1. cubic AsAuBa2 in Fm-3m: DFT (PBEsol) cell volume per atom 30.1 Å^3/atom
2. orthorhombic As2SbSn3 in Fmm2, 119Sn Mössbauer spectrum: r²SCAN+rVV10 site-averaged isomer shift δIS (CaSnO3 or SnO2 reference) 2.47 mm/s
3. rhombohedral BaBi2Na2Rb2 in R-3m: r²SCAN+rVV10 E above hull 24 meV per atom, cohesive energy 2.29 eV atom⁻¹, density 4.72 g/cm³, formation energy per atom including spin-orbit coupling -0.667 eV atom⁻¹
4. GaC4N2H4I3 in P-1: r²SCAN+rVV10 Vzz at the Ga nucleus 2.79 ×10²¹ V/m², Ga-site field-gradient asymmetry parameter 0.11, Ga NQCC (absolute value) 11.5 MHz, highest nuclear quadrupole resonance frequency of gallium 5.77 MHz